Computed values

crystal, space group, functional, remark, result
SrIrSn5, P4/mmm, r²SCAN, -, hull distance 101 meV per atom; cohesive energy 3.89 eV atom⁻¹; DOS at the Fermi level 0.30 per eV per atom; band-structure Sommerfeld coefficient γ_band 4.90 mJ/(mol K²); density ρ 8.23 g/cc; formation energy per atom including spin-orbit coupling -0.280 eV atom⁻¹
La2CoC4, Ibam, r²SCAN, -, hull distance 73 meV per atom; cohesive energy 6.39 eV atom⁻¹; DOS at the Fermi level 0.25 per eV per atom; band-structure Sommerfeld coefficient γ_band 4.13 mJ/(mol K²); density ρ 6.04 g/cc
U₂Ni₃PtSi₄, "P4̄m2, no. 115", r²SCAN, -, hull distance 2 meV per atom; cohesive energy 5.69 eV atom⁻¹; DOS at the Fermi level 0.65 per eV per atom; band-structure Sommerfeld coefficient γ_band 15.2 mJ/(mol K²); density ρ 10.31 g/cc; formation energy per atom including spin-orbit coupling -0.775 eV atom⁻¹
Hf₆SnBi, "Pm3̄, no. 200", r²SCAN, -, hull distance 75 meV per atom; cohesive energy 5.61 eV atom⁻¹; DOS at the Fermi level 1.20 per eV per atom; band-structure Sommerfeld coefficient γ_band 22.64 mJ/(mol K²); density ρ 13.24 g/cc; formation energy per atom including spin-orbit coupling -0.132 eV atom⁻¹
Ti3Fe5As4, Pm, r²SCAN, -, hull distance 58 meV per atom; cohesive energy 4.57 eV atom⁻¹; DOS at the Fermi level 0.43 per eV per atom; band-structure Sommerfeld coefficient γ_band 12.0 mJ/(mol K²); density ρ 7.12 g/cc
Tb₂Co₂Al, "Immm, no. 71", r²SCAN, -, hull distance 12 meV per atom; DOS at the Fermi level 0.70 per eV per atom; band-structure Sommerfeld coefficient γ_band 8.25 mJ/(mol K²); density ρ 8.19 g/cc; M_tot (excl. 4f) 0.00 μB per formula unit
Pt₁₂ZnSb₃, "P4/mmm, no. 123", r²SCAN, -, hull distance 81 meV per atom; cohesive energy 5.05 eV atom⁻¹; DOS at the Fermi level 0.41 per eV per atom; band-structure Sommerfeld coefficient γ_band 15.5 mJ/(mol K²); density ρ 17.76 g/cc; formation energy per atom including spin-orbit coupling -0.182 eV atom⁻¹
MgNiGa₂, "Cmcm, no. 63", r²SCAN, -, hull distance 0.0 meV per atom; cohesive energy 3.35 eV atom⁻¹; DOS at the Fermi level 0.33 per eV per atom; band-structure Sommerfeld coefficient γ_band 3.12 mJ/(mol K²); density ρ 6.06 g/cc
Eu₂ZnGa, "Fm3̄m, no. 225", r²SCAN, -, hull distance 3 meV per atom; cohesive energy 2.59 eV atom⁻¹; DOS at the Fermi level 0.73 per eV per atom; band-structure Sommerfeld coefficient γ_band 6.88 mJ/(mol K²); density ρ 7.04 g/cc
Ba6SbTe2Br3, C2/m, r2SCAN+rVV10, -, hull distance 10 meV per atom; cohesive energy 4.08 eV atom⁻¹; DOS at the Fermi level 0.36 per eV per atom; band-structure Sommerfeld coefficient γ_band 10.3 mJ/(mol K²); density ρ 5.03 g/cc; formation energy per atom including spin-orbit coupling -1.944 eV atom⁻¹
PrRu4P12, Im-3, r²SCAN, -, hull distance 12 meV per atom; DOS at the Fermi level 0.25 per eV per atom; band-structure Sommerfeld coefficient γ_band 10.0 mJ/(mol K²); density ρ 5.77 g/cc
Ba₃Rh₂Al₃, "Pnma, no. 62", r²SCAN, -, hull distance 241 meV per atom; cohesive energy 3.88 eV atom⁻¹; DOS at the Fermi level 0.50 per eV per atom; band-structure Sommerfeld coefficient γ_band 9.52 mJ/(mol K²); density ρ 5.45 g/cc
LaMnAl₃, "Pm3̄m, no. 221", r²SCAN, -, hull distance 147 meV per atom; cohesive energy 3.89 eV atom⁻¹; DOS at the Fermi level 0.27 per eV per atom; band-structure Sommerfeld coefficient γ_band 3.15 mJ/(mol K²); density ρ 4.51 g/cc
Li₄EuN₂, "I4₁/amd, no. 141", r²SCAN, -, hull distance 3 meV per atom; cohesive energy 3.17 eV atom⁻¹; DOS at the Fermi level 0.11 per eV per atom; band-structure Sommerfeld coefficient γ_band 1.82 mJ/(mol K²); density ρ 3.72 g/cc
RhIrAl₂, "Fm3̄m, no. 225", r²SCAN, -, hull distance 0.0 meV per atom; cohesive energy 6.04 eV atom⁻¹; DOS at the Fermi level 0.29 per eV per atom; band-structure Sommerfeld coefficient γ_band 2.76 mJ/(mol K²); density ρ 10.88 g/cc; formation energy per atom including spin-orbit coupling -1.091 eV atom⁻¹
Ho₂Pt₉Ge₃, "C2/c, no. 15", r²SCAN, 4f levels left out, hull distance 22 meV per atom; DOS at the Fermi level 0.32 per eV per atom; band-structure Sommerfeld coefficient γ_band 10.6 mJ/(mol K²); density ρ 16.41 g/cc; formation energy per atom including spin-orbit coupling -0.809 eV atom⁻¹
RuPdPt₂, "R3̄m, no. 166", r²SCAN, -, hull distance 42 meV per atom; cohesive energy 5.44 eV atom⁻¹; DOS at the Fermi level 1.43 per eV per atom; band-structure Sommerfeld coefficient γ_band 13.52 mJ/(mol K²); density ρ 16.86 g/cc; formation energy per atom including spin-orbit coupling -0.001 eV atom⁻¹
ScV₆Ge₆, "P6/mmm, no. 191", r²SCAN, -, hull distance 1 meV per atom; cohesive energy 4.72 eV atom⁻¹; DOS at the Fermi level 0.23 per eV per atom; band-structure Sommerfeld coefficient γ_band 7.2 mJ/(mol K²); density ρ 6.70 g/cc
Ni₂RhI₆, "C2/m, no. 12", r2SCAN+U+rVV10, -, hull distance 58 meV per atom; DOS at the Fermi level 0.17 per eV per atom; band-structure Sommerfeld coefficient γ_band 3.69 mJ/(mol K²); density ρ 6.09 g/cc; formation energy per atom including spin-orbit coupling -0.226 eV atom⁻¹
Zr₂CrNi₉, "P4/mmm, no. 123", r²SCAN, -, hull distance 61 meV per atom; cohesive energy 4.97 eV atom⁻¹; DOS at the Fermi level 0.66 per eV per atom; band-structure Sommerfeld coefficient γ_band 18.7 mJ/(mol K²); density ρ 8.63 g/cc
Er₅CoSb₂, "Pnma, no. 62", r2SCAN+rVV10, -, hull distance 0.0 meV per atom; DOS at the Fermi level 0.57 per eV per atom; band-structure Sommerfeld coefficient γ_band 10.72 mJ/(mol K²); density ρ 9.46 g/cc; M_tot (excl. 4f) 0.31 μB per formula unit
Eu₂BiS₄, "Pnma, no. 62", r²SCAN, -, hull distance 0.0 meV per atom; cohesive energy 4.28 eV atom⁻¹; DOS at the Fermi level 1.13 per eV per atom; band-structure Sommerfeld coefficient γ_band 18.69 mJ/(mol K²); density ρ 6.22 g/cc; formation energy per atom including spin-orbit coupling -1.601 eV atom⁻¹
Ag₃Zn₂In, "Pmmn, no. 59", r²SCAN, -, hull distance 44 meV per atom; cohesive energy 2.34 eV atom⁻¹; DOS at the Fermi level 0.23 per eV per atom; band-structure Sommerfeld coefficient γ_band 3.30 mJ/(mol K²); density ρ 9.18 g/cc
PrNiSb₂, "P4/nmm, no. 129", r²SCAN, 4f levels left out, hull distance 44 meV per atom; DOS at the Fermi level 0.57 per eV per atom; band-structure Sommerfeld coefficient γ_band 5.32 mJ/(mol K²); density ρ 7.67 g/cc; formation energy per atom including spin-orbit coupling -0.805 eV atom⁻¹
ZrPt₂Au, "I4/mmm, no. 139", r²SCAN, -, hull distance 26 meV per atom; cohesive energy 6.03 eV atom⁻¹; DOS at the Fermi level 0.30 per eV per atom; band-structure Sommerfeld coefficient γ_band 2.80 mJ/(mol K²); density ρ 16.69 g/cc; formation energy per atom including spin-orbit coupling -0.894 eV atom⁻¹
Th₄GeSe₂S, "P2/m, no. 10", r2SCAN+rVV10, -, hull distance 8 meV per atom; cohesive energy 6.40 eV atom⁻¹; DOS at the Fermi level 0.65 per eV per atom; band-structure Sommerfeld coefficient γ_band 12.32 mJ/(mol K²); density ρ 9.54 g/cc; formation energy per atom including spin-orbit coupling -1.647 eV atom⁻¹
MgNi2Ge2, I4/mmm, r²SCAN, -, hull distance 101 meV per atom; cohesive energy 3.98 eV atom⁻¹; DOS at the Fermi level 0.52 per eV per atom; band-structure Sommerfeld coefficient γ_band 6.10 mJ/(mol K²); density ρ 6.31 g/cc
Rh2InSi, P4/mmm, r²SCAN, -, hull distance 38 meV per atom; cohesive energy 5.15 eV atom⁻¹; DOS at the Fermi level 0.28 per eV per atom; band-structure Sommerfeld coefficient γ_band 2.68 mJ/(mol K²); density ρ 9.91 g/cc
Lu₂Ru₃Si₅, "P4/mnc, no. 128", r²SCAN, -, hull distance 0.0 meV per atom; cohesive energy 5.95 eV atom⁻¹; DOS at the Fermi level 0.22 per eV per atom; band-structure Sommerfeld coefficient γ_band 5.2 mJ/(mol K²); density ρ 8.48 g/cc
Tm3Ir3Ga8, Immm, r²SCAN, 4f levels left out, hull distance 64 meV per atom; DOS at the Fermi level 0.42 per eV per atom; band-structure Sommerfeld coefficient γ_band 13.9 mJ/(mol K²); density ρ 11.1 g/cc; formation energy per atom including spin-orbit coupling -0.734 eV atom⁻¹
SrScAu₂, "P4/mmm, no. 123", r²SCAN, -, hull distance 63 meV per atom; cohesive energy 3.95 eV atom⁻¹; DOS at the Fermi level 0.80 per eV per atom; band-structure Sommerfeld coefficient γ_band 7.52 mJ/(mol K²); density ρ 9.47 g/cc; formation energy per atom including spin-orbit coupling -0.807 eV atom⁻¹
PrCo₉Si₄, "I4/mcm, no. 140", r²SCAN, -, hull distance 0.0 meV per atom; DOS at the Fermi level 0.39 per eV per atom; band-structure Sommerfeld coefficient γ_band 12.9 mJ/(mol K²); density ρ 7.56 g/cc; M_tot (excl. 4f) 10.15 μB per formula unit